Task: estimate the r2SCAN result for CaGeIrO$_5$ in #15.
Answer: volume of the unit cell (32 atoms) 387.5 Å³ and volume per atom 12.11 Å³

Q: What does PBEsol give for SnNi$_2$AuIn$_2$ in #65?
A: The volume of the unit cell is 221.1 Å³ and the number of atoms in the cell is 12.